- HgGeSe [C2/m, No. 12], valence-band holes: HSE06 + spin-orbit coupling (PF/τ)_max (300 K) 0.52 ×10¹⁰ W/(m K² s), (PF/τ)_max (600 K) 1.6 ×10¹⁰ W/(m K² s), (PF/τ)_max (900 K) 3.2 ×10¹⁰ W/(m K² s)
- MoLi₆N₄ [P4₂/nmc, No. 137], valence-band holes: r²SCAN + spin-orbit coupling (PF/τ)_max (300 K) 15 ×10¹⁰ W/(m K² s), (PF/τ)_max (600 K) 33 ×10¹⁰ W/(m K² s), (PF/τ)_max (900 K) 45 ×10¹⁰ W/(m K² s)
- ZnO [R3m], holes: HSE06 + spin-orbit coupling (PF/τ)_max (300 K) 15 ×10¹⁰ W/(m K² s), (PF/τ)_max (600 K) 39 ×10¹⁰ W/(m K² s), (PF/τ)_max (900 K) 61 ×10¹⁰ W/(m K² s)
- α-SnS [Pnma, No. 62], CB electrons: r²SCAN + spin-orbit coupling (remark: The undoped crystal's own electrons and holes change the coefficient by 10 μV/K or more up to 10¹⁸ per cm³ at 600 K and up to 10¹⁹ at 900 K, and the second set's often at heavier doping and lower temperature too. Those values hang on the gap, and on giving electrons and holes the same relaxation time. r2SCAN usually makes a gap too narrow. HSE06 gives these bands a gap of 0.66 eV) (PF/τ)_max (300 K) 3.6 ×10¹⁰ W/(m K² s), (PF/τ)_max (600 K) 12 ×10¹⁰ W/(m K² s), (PF/τ)_max (900 K) 36 ×10¹⁰ W/(m K² s)
- RuSe₂ [Pa3̄, No. 205], CB electrons: r²SCAN + spin-orbit coupling (remark: The undoped crystal's own electrons and holes change the coefficient by 10 μV/K or more up to 10¹⁸ per cm³ at 600 K and up to 10¹⁹ at 900 K, and the second set's often at heavier doping and lower temperature too. Those values hang on the gap, and on giving electrons and holes the same relaxation time. r2SCAN usually makes a gap too narrow. HSE06 gives these bands a gap of 1.24 eV) (PF/τ)_max (300 K) 2.3 ×10¹⁰ W/(m K² s), (PF/τ)_max (600 K) 6.2 ×10¹⁰ W/(m K² s), (PF/τ)_max (900 K) 11 ×10¹⁰ W/(m K² s)
- SiSeS [Ima2, No. 46], CB electrons: r²SCAN + spin-orbit coupling (PF/τ)_max (300 K) 6.1 ×10¹⁰ W/(m K² s), (PF/τ)_max (600 K) 15 ×10¹⁰ W/(m K² s), (PF/τ)_max (900 K) 28 ×10¹⁰ W/(m K² s)
- CuAg₂AsO₄ [P1, No. 1], CB electrons: HSE06 + spin-orbit coupling (PF/τ)_max (300 K) 3.9 ×10¹⁰ W/(m K² s), (PF/τ)_max (600 K) 10 ×10¹⁰ W/(m K² s), (PF/τ)_max (900 K) 19 ×10¹⁰ W/(m K² s)
- Sr₅Si₂N₆ [C2/c, No. 15], CB electrons: r²SCAN + spin-orbit coupling (PF/τ)_max (300 K) 2.7 ×10¹⁰ W/(m K² s), (PF/τ)_max (600 K) 6.5 ×10¹⁰ W/(m K² s)